| compound | space group | theory | total magnetic moment per atom [μ_B/atom] |
|---|---|---|---|
| K2CoSnO4 | I-4 | r2SCAN+U | 0.38 |
| Ga4Co4Sr3 | I-43m, cubic | DFT-r2SCAN | 0.00 |